r²SCAN run on OsSbSe (P21/c) finished: unit-cell volume (Z = 4) = 241.9 Å³
r²SCAN run on In3P2As (No. 25) finished: unit-cell volume (12 atoms) = 319.6 Å³
r²SCAN run on Ba2SrCaSb2 (No. 115) finished: volume of the conventional unit cell = 234.5 Å³, number of formula units Z = 1
PBEsol run on Hf2CrNi (No. 123) finished: volume of the unit cell = 62.58 Å³, number of formula units Z = 1, volume per atom = 15.64 Å³
r²SCAN run on Hf3Co2Zn3 (P-62m) finished: volume of the conventional unit cell = 129.2 Å³, number of formula units Z = 1, volume per atom = 16.15 Å³
optB86b-vdW run on CdSiAsP (No. 24) finished: conventional cell volume (Z = 4) = 364.9 Å³
MS1 run on tetragonal zircon BiVO4 finished: unit cell volume = 349.4 Å³, number of atoms in the cell = 24, volume per atom = 14.56 Å³
MACE-MPA-0 (machine-learned potential) run on D022-TiGa3 finished: unit cell volume = 124.8 Å³, number of formula units Z = 2
PBEsol run on ZnAlAsSe (No. 160) finished: volume of the unit cell (hexagonal axes) = 271.0 Å³, number of formula units Z = 3
r²SCAN run on MgCdO2 (No. 59) finished: cell volume = 90.08 Å³, number of formula units Z = 2
r2SCAN+rVV10 run on Cd3BeS4 (Cmcm) finished: unit cell volume = 729.3 Å³, number of formula units Z = 4
PBEsol run on CuAu-I Ga0.5Al0.5As finished: unit cell volume (4 atoms) = 91.33 Å³
r²SCAN run on PuSn3 (No. 221) finished: volume of the unit cell = 102.0 Å³, number of formula units Z = 1, volume per atom = 25.50 Å³
PBEsol run on trirutile NiTa2O6 finished: conventional cell volume = 201.1 Å³, number of atoms in the cell = 18
r2SCAN+rVV10 run on orthorhombic B6Se finished: unit cell volume = 265.4 Å³, number of formula units Z = 4
SOGGA run on KNaZn2Sb2 (No. 164) finished: unit cell volume = 163.1 Å³, number of formula units Z = 1
PBE run on LiBr (No. 216) finished: volume of the unit cell = 204.8 Å³, number of atoms in the cell = 8, volume per atom = 25.60 Å³
r²SCAN run on Mg2AuI5 (No. 12) finished: cell volume (32 atoms) = 1201 Å³
HSE06 run on Cs2WOF6 (No. 8) finished: cell volume V = 404.2 Å³, number of atoms in the cell = 20
r²SCAN run on CsPt2Ge2 (No. 69) finished: cell volume V = 527.2 Å³, number of formula units Z = 4
r²SCAN run on Ca2IrPdAl4 (No. 38) finished: cell volume (16 atoms) = 320.6 Å³
PBEsol+D3(BJ) run on HgZn3Se4 (No. 156) finished: volume of the unit cell = 184.9 Å³, number of formula units Z = 1
HSE06 run on ZnCd5Se3Te3 (No. 6) finished: unit-cell volume = 372.1 Å³, number of formula units Z = 1
r²SCAN run on Th4Rh4PbSn (No. 47) finished: conventional cell volume (10 atoms) = 239.9 Å³